Simulation summary

According to r²SCAN+rVV10, a film of cubic Ag(111) on hexagonal LiO(11-20), coincidence cell 3 has a smallest cross-interface atomic separation of 2.45 Å and an interface dipole (ID) of 1.24 eV. According to r²SCAN+rVV10, a film of trigonal TiSe2(0001) on monoclinic Cu2SiS3(010) has a smallest cross-interface atomic separation of 3.36 Å and an interface dipole (ID) of 0.260 eV. According to r²SCAN+rVV10, P21/m MoTe2(001) on P63/m LaBr3(10-11) has a smallest cross-interface atomic separation of 3.68 Å and an interface dipole (ID) of -0.0336 eV. At the r²SCAN+rVV10 level, a film of hexagonal La(0001) on hexagonal WSe2(0001) shows a smallest cross-interface atomic separation of 3.03 Å and an interface dipole (ID) of -0.805 eV.